## CdHgTe₄Zn₂ (space group Cm, No. 8), (010) surface plane, 8.8 Å film
PET-OMat-S (machine-learned potential) results
surface formation energy: 0.14 J/m2

## orthorhombic barium metasilicate (001) on X₁-La₂SiO₅ (010)
r2SCAN+rVV10 results
ideal work of separation: 0.922 J/m2
d_min (film–substrate): 2.41 Å
dipole-induced potential shift at the interface: -0.990 eV

## GaGe₄Ni₃Sr₂ (space group P4̄m2, No. 115)
r²SCAN results
ε2^inter(0.5 eV): 71
ε2^inter(0.75 eV): 37
ε2^inter(1 eV): 33
ε2^inter(1.25 eV): 19
ε2^inter(1.5 eV): 14
ε2^inter(2 eV): 13

## MnRh4AgGa2 (space group P4/mmm)
r2SCAN + spin-orbit coupling results
μ_orb of Rh (spins ∥ b): -0.011 μ_B
orbital magnetic moment of rhodium with spins along c: -0.008 μ_B